monoclinic Zn4Pd3Sc2 (C2/m) / DFT (r2SCAN) / interband part of Im ε(ω) at a photon energy of 3 eV: 14 / interband part of Im ε(ω) at a photon energy of 5 eV: 7.5
orthorhombic GaZnIrCa (Cmc21) / DFT (r2SCAN) / interband part of Im ε(ω) at a photon energy of 0.5 eV: 60 / interband part of Im ε(ω) at a photon energy of 0.75 eV: 48 / interband part of Im ε(ω) at a photon energy of 1 eV: 31 / interband part of Im ε(ω) at a photon energy of 1.25 eV: 24 / interband part of Im ε(ω) at a photon energy of 1.5 eV: 23 / interband part of Im ε(ω) at a photon energy of 2 eV: 20
orthorhombic Sn5Cu6Y3 (Immm) / DFT (r2SCAN) / interband part of Im ε(ω) at a photon energy of 3 eV: 16 / interband part of Im ε(ω) at a photon energy of 5 eV: 9.1
monoclinic Sn2InSr2 (C2/m) / DFT (r2SCAN) / interband part of Im ε(ω) at a photon energy of 0.5 eV: 36 / interband part of Im ε(ω) at a photon energy of 0.75 eV: 21 / interband part of Im ε(ω) at a photon energy of 1 eV: 22 / interband part of Im ε(ω) at a photon energy of 1.25 eV: 18 / interband part of Im ε(ω) at a photon energy of 1.5 eV: 20 / interband part of Im ε(ω) at a photon energy of 2 eV: 19
orthorhombic PtPdEu (Imma) / DFT (r2SCAN) / interband part of Im ε(ω) at a photon energy of 3 eV: 11 / interband part of Im ε(ω) at a photon energy of 5 eV: 6.0
tetragonal SnZnAg2 (P4/mmm) / DFT (r2SCAN) / interband part of Im ε(ω) at a photon energy of 3 eV: 9.4 / interband part of Im ε(ω) at a photon energy of 5 eV: 3.7
orthorhombic PdGd (Cmcm) / DFT (r2SCAN) / interband part of Im ε(ω) at a photon energy of 0.5 eV: 31 / interband part of Im ε(ω) at a photon energy of 0.75 eV: 31 / interband part of Im ε(ω) at a photon energy of 1 eV: 23 / interband part of Im ε(ω) at a photon energy of 1.25 eV: 20 / interband part of Im ε(ω) at a photon energy of 1.5 eV: 19 / interband part of Im ε(ω) at a photon energy of 2 eV: 16
tetragonal AuNi2Y2 (P4/mbm) / DFT (r2SCAN) / interband part of Im ε(ω) at a photon energy of 0.5 eV: 70 / interband part of Im ε(ω) at a photon energy of 0.75 eV: 44 / interband part of Im ε(ω) at a photon energy of 1 eV: 31 / interband part of Im ε(ω) at a photon energy of 1.25 eV: 26 / interband part of Im ε(ω) at a photon energy of 1.5 eV: 25 / interband part of Im ε(ω) at a photon energy of 2 eV: 19
hexagonal AlMgLa (P63/mmc) / DFT (r2SCAN) / interband part of Im ε(ω) at a photon energy of 3 eV: 9.7 / interband part of Im ε(ω) at a photon energy of 5 eV: 8.2
tetragonal CoFeZrP2 (I-4m2) / DFT (r2SCAN) / interband part of Im ε(ω) at a photon energy of 3 eV: 14 / interband part of Im ε(ω) at a photon energy of 5 eV: 11
Y2Pd7Al12 (P-6) / DFT (r2SCAN) / interband part of Im ε(ω) at a photon energy of 0.5 eV: 80 / interband part of Im ε(ω) at a photon energy of 0.75 eV: 49 / interband part of Im ε(ω) at a photon energy of 1 eV: 40 / interband part of Im ε(ω) at a photon energy of 1.25 eV: 27 / interband part of Im ε(ω) at a photon energy of 1.5 eV: 20 / interband part of Im ε(ω) at a photon energy of 2 eV: 18
cubic Ru4EuP12 (Im-3) / DFT (r2SCAN) / interband part of Im ε(ω) at a photon energy of 3 eV: 15 / interband part of Im ε(ω) at a photon energy of 5 eV: 17
orthorhombic Zn5Sr (Pnma) / DFT (r2SCAN) / interband part of Im ε(ω) at a photon energy of 3 eV: 15 / interband part of Im ε(ω) at a photon energy of 5 eV: 3.6
tetragonal Ga4RuY2Ge2 (I4/mmm) / DFT (r2SCAN) / interband part of Im ε(ω) at a photon energy of 0.5 eV: 36 / interband part of Im ε(ω) at a photon energy of 0.75 eV: 36 / interband part of Im ε(ω) at a photon energy of 1 eV: 23 / interband part of Im ε(ω) at a photon energy of 1.25 eV: 20 / interband part of Im ε(ω) at a photon energy of 1.5 eV: 21 / interband part of Im ε(ω) at a photon energy of 2 eV: 18
tetragonal IrCrTi2 (P4/mmm) / DFT (r2SCAN) / interband part of Im ε(ω) at a photon energy of 3 eV: 25 / interband part of Im ε(ω) at a photon energy of 5 eV: 12
cubic Be5Ir (F-43m) / DFT (r2SCAN) / interband part of Im ε(ω) at a photon energy of 3 eV: 9.8 / interband part of Im ε(ω) at a photon energy of 5 eV: 12
monoclinic In2ZnAg2 (C2/c) / DFT (r2SCAN) / interband part of Im ε(ω) at a photon energy of 3 eV: 7.0 / interband part of Im ε(ω) at a photon energy of 5 eV: 1.9
monoclinic Ag5Cu2La5 (C2/m) / DFT (r2SCAN) / interband part of Im ε(ω) at a photon energy of 0.5 eV: 96 / interband part of Im ε(ω) at a photon energy of 0.75 eV: 57 / interband part of Im ε(ω) at a photon energy of 1 eV: 43 / interband part of Im ε(ω) at a photon energy of 1.25 eV: 30 / interband part of Im ε(ω) at a photon energy of 1.5 eV: 22 / interband part of Im ε(ω) at a photon energy of 2 eV: 9.3
orthorhombic Pt2Rh2Zr7 (Imm2) / DFT (r2SCAN) / interband part of Im ε(ω) at a photon energy of 3 eV: 13 / interband part of Im ε(ω) at a photon energy of 5 eV: 11
Zr4C2As (Cmcm) / DFT (r2SCAN) / interband part of Im ε(ω) at a photon energy of 3 eV: 13 / interband part of Im ε(ω) at a photon energy of 5 eV: 9.3
B2 MgDy / DFT (r2SCAN) / interband part of Im ε(ω) at a photon energy of 0.5 eV: 22 / interband part of Im ε(ω) at a photon energy of 0.75 eV: 19 / interband part of Im ε(ω) at a photon energy of 1 eV: 17 / interband part of Im ε(ω) at a photon energy of 1.25 eV: 23 / interband part of Im ε(ω) at a photon energy of 1.5 eV: 28 / interband part of Im ε(ω) at a photon energy of 2 eV: 19
cubic Ni21B6Sb2 (Fm-3m) / DFT (r2SCAN) / interband part of Im ε(ω) at a photon energy of 3 eV: 14 / interband part of Im ε(ω) at a photon energy of 5 eV: 7.3
monoclinic La6SiAs2Se3 (C2/m) / r²SCAN+rVV10 / interband part of Im ε(ω) at a photon energy of 0.5 eV: 1.6 / interband part of Im ε(ω) at a photon energy of 0.75 eV: 0.91 / interband part of Im ε(ω) at a photon energy of 1 eV: 1.5 / interband part of Im ε(ω) at a photon energy of 1.25 eV: 3.5 / interband part of Im ε(ω) at a photon energy of 1.5 eV: 4.7 / interband part of Im ε(ω) at a photon energy of 2 eV: 4.1
tetragonal GaPtRhMn (I-4m2) / DFT (r2SCAN) / interband part of Im ε(ω) at a photon energy of 0.5 eV: 7.5 / interband part of Im ε(ω) at a photon energy of 0.75 eV: 16 / interband part of Im ε(ω) at a photon energy of 1 eV: 45 / interband part of Im ε(ω) at a photon energy of 1.25 eV: 46 / interband part of Im ε(ω) at a photon energy of 1.5 eV: 37 / interband part of Im ε(ω) at a photon energy of 2 eV: 28